Computed values

compound, space group, functional, isobaric heat capacity Cp at room temperature (PBEsol) [J/(mol K)]
ZrNiBi, F-43m, "PBEsol, quasi-harmonic to first order, at constant pressure", 75.3
LiTi3N4, "C2/m, #12", "PBEsol, quasi-harmonic to first order, at constant pressure", 148.0